Computed values

Q: What does r2SCAN+rVV10 give for Bi4SnTe7 (P-3m1)?
A: The ΔHf is -0.27 eV atom⁻¹.
Experimentally, Bi4SnTe7 (P-3m1) has a formation enthalpy of -255.8 kJ/mol (298 K, EMF).

Task: estimate the r2SCAN+rVV10 result for cubic TiW(100) [bcc (100)] covered by rhombohedral Ni3C(10-14).
Answer: work of separation W_sep 5.22 J/m², shortest distance across the interface 2.24 Å and work function of Ni3C minus that of TiW 0.54 eV